Calculated properties

Cu2Al2SeS3 (space group C2), +2% [010] uniaxial strain; HSE06; longest distance from Se to its first shell of neighbours: 2.462 Å; mean transverse strain: -0.711 %